Simulation summary

1. PtAl₄Ge (P4/mmm): PET-OMat-S (machine-learned potential) conventional cell volume 109.4 Å³, number of formula units Z 1
2. In₂AlSb₃ (P3m1): r2SCAN+SOC volume of the unit cell 398.1 Å³, number of atoms in the cell 12, volume per atom 33.17 Å³
3. ZnSe (P6₃/mmc): r2SCAN+D3(BJ) volume of the unit cell (4 atoms) 74.26 Å³
4. TiW2Al6 (C222): EAM (force field) (remark: doubtful: it relaxed to a cell whose proportions differ from the given one's by over 8%) unit cell volume (Z = 2) 314.8 Å³, volume per atom 17.49 Å³
5. ScCrV2O6 (R3): HSE volume of the unit cell (hexagonal axes) 309.6 Å³, number of formula units Z 3
6. LaCoMnSi₂ (I4̄m2): SevenNet-0 (machine-learned potential) volume of the unit cell 167.4 Å³, number of formula units Z 2
7. MgCo₆Ge₆ (P6/mmm): PET-OMAD-S (machine-learned potential) volume of the unit cell 164.5 Å³, number of atoms in the cell 13
8. ZrRhAl (P6̄2m): OFR2 cell volume 152.3 Å³, number of atoms in the cell 9